First-principles data

GGA-PBE run on YCo2B6 [Cmmm] finished: magnetic moment = 0.50 μB/formula unit
GGA-PBEsol run on Ca2MgCo2 [C2/m] (remark: another spin order may be lower) finished: magnetic moment = 1.39 μB/formula unit
r²SCAN run on VCrCo [P4/nmm] finished: magnetic moment = 0.00 μB/formula unit
GGA-PBEsol run on L12 AlCo3 (remark: doubtful) finished: magnetic moment = 3.87 μB/formula unit
r²SCAN run on Sr2HgCd [P4/mmm] finished: magnetic moment = 0.00 μB/formula unit
r²SCAN run on rubidium auride (RbAu) [Pm-3m] finished: magnetic moment = 0.00 μB/formula unit
r²SCAN run on Ag2Ti8N9 [P-3m1] finished: magnetic moment = 0.00 μB/formula unit
r²SCAN run on Li4VO4Cl [P21] finished: magnetic moment = 0.00 μB/formula unit
GGA-PBEsol run on lanthanum cobaltite (LaCoO3) [Imma] (remark: another spin order may be lower) finished: magnetic moment = 1.38 μB/formula unit
r²SCAN run on MnW2O7 [R-3] finished: magnetic moment = 0.00 μB/formula unit
r²SCAN run on ZrTiTc [I4mm] (remark: the magnetic order is undecided) finished: magnetic moment = 0.00 μB/formula unit
r²SCAN run on RbAc6P5Te2 [R-3m] finished: magnetic moment = 0.00 μB/formula unit
r²SCAN run on lead tetraborate (PbB4O7) [Pmn21] finished: magnetic moment = 0.00 μB/formula unit
GGA-PBEsol run on α-boron suboxide finished: magnetic moment = 0.00 μB/formula unit
GGA-PBE run on Fe6Co5Ni [Pmmm] (remark: another spin order may be lower) finished: magnetic moment = 25.71 μB/formula unit
r2SCAN+rVV10 run on K7O2Cl3 [I4/mmm] finished: magnetic moment = 0.00 μB/formula unit
r²SCAN run on LaBi(BO3)2 [P1] finished: magnetic moment = 0.00 μB/formula unit
PBEsol+SOC run on molybdenum diphosphide (MoP2) [Pa-3] (remark: another spin order may be lower) finished: magnetic moment = 2.01 μB/formula unit
GGA-PBEsol run on TiCrIr2 [I4/mmm] finished: magnetic moment = 0.00 μB/formula unit
r2SCAN+rVV10 run on CsThCl3F2 [Pnma] finished: magnetic moment = 0.00 μB/formula unit
r2SCAN+rVV10 run on CuIn2PSe2 [I-4m2] finished: magnetic moment = 0.00 μB/formula unit
r²SCAN run on GeTaN3 [C2/m] finished: magnetic moment = 0.00 μB/formula unit
PBE+U run on Tl2NiVO4 [Imma] (remark: another spin order may be lower) finished: magnetic moment = 2.99 μB/formula unit
r²SCAN run on La2NiIr3 [R-3m] finished: magnetic moment = 0.00 μB/formula unit